Calculated properties

Crystal & Space group & System & Method & Remark & Result & experimental value \\
\hline
hexagonal V3WAl2C2 (vanadium tungsten aluminum carbide) & P63/mmc & - & r²SCAN & - & density ρ 7.06 g/cc; E_hull (compound itself excluded from the hull) 33 meV per atom; atomization energy per atom 6.02 eV atom⁻¹; electronic density of states at the Fermi level N(EF) 0.45 per eV per atom & - \\
Ba2ZnSeO6 & Fm-3m & +2.4% biaxial strain in the (001) plane & r²SCAN & - & lowest zone-center optical phonon frequency (negative if imaginary) 63.76 cm-1 & - \\
rhombohedral AlBr3·6H2O & R-3c & - & r2SCAN+rVV10 shifted to the HSE06 gap & - & static refractive index n(0) 1.61; ε∞ 2.61; real part of the complex refractive index at 589 nm 1.63; birefringence Δn at long wavelengths 0.066; optical birefringence at 589 nm 0.069; Abbe no. 47 & refractive index = 1.555 (at 589 nm, least principal value) \\
hexagonal Cs3Fe2Cl9 (cesium iron chloride) & P63/mmc & - & r2SCAN+U+rVV10 & - & spacing between the uppermost valence band and the next one of like spin 0.00 eV & - \\
trigonal SrMg2As2 (strontium magnesium arsenide) & P-3m1 & +4.5% uniaxial deformation along [0001], cell otherwise fixed & GW (G₀W₀@PBEsol) & - & calculated VBM–CBM gap 2.0 eV & - \\
rhombohedral H6VO3F3 & R3m & at a pressure of 3 GPa & GGA-PBEsol & doubtful: the gap is so narrow that the bands may be inverted & hole eff. mass (directional harmonic avg.) 5.366 m_0 & - \\
cubic Mg2Ni6C (magnesium nickel carbide) & Fm-3m & - & r²SCAN & - & bare plasma frequency ωpl 2.01 eV; Fermi velocity vF (rms) 4.29 ×10⁵ m/s; ρ0λ product 53.7 ×10⁻¹⁶ Ω m² & - \\
tetragonal La3Ac4Te8 (lanthanum actinium telluride) & I4/mmm & - & r2SCAN+rVV10 & - & formation enthalpy -1.8 eV atom⁻¹ & - \\
cubic MgZrNiIr intermetallic & F-43m & - & r²SCAN & - & bare intraband plasma frequency ħω_p 5.26 eV; lowest plasmon energy 14.60 eV; solar absorptance of an opaque sample 42 %; light transmittance τv of a 10 nm layer 35 %; avg. Im ε_inter for λ from 800 to 2500 nm 36 & - \\
tetragonal PaRb2Br2Cl4 & I4/mmm & - & r2SCAN+rVV10 & - & average volume per atom 33 Å³/atom & - \\
tetragonal Y2Ge3 (yttrium germanide) & P4/mbm & - & r²SCAN & - & ε″ (interband, 3 eV) 16; ε″ (interband, 5 eV) 9.3 & - \\
hexagonal Ti4GeC2As & P-6m2 & - & r²SCAN & - & mean Bader atomic volume of titanium 9.1 Å³; mean Bader atomic volume of germanium 22.3 Å³; mean Bader atomic volume of carbon 13.5 Å³; mean Bader atomic volume of arsenic 20.6 Å³ & - \\